Simulation summary

compound; symmetry; method; remark; result
CoThI5Br; C2/m; r2SCAN+U; -; total magnetic moment 0.00 μB/formula unit
Ba2TaMnO6; Fm-3m; PBEsol; not the ground state; net moment 4.0 μB/formula unit
WNF; Cm; r2SCAN; -; magnetic moment 0.00 μB/formula unit
Pr3CBr5; C2/m; r2SCAN+rVV10; 4f moments left out; net magnetic moment per formula unit 0.00 μB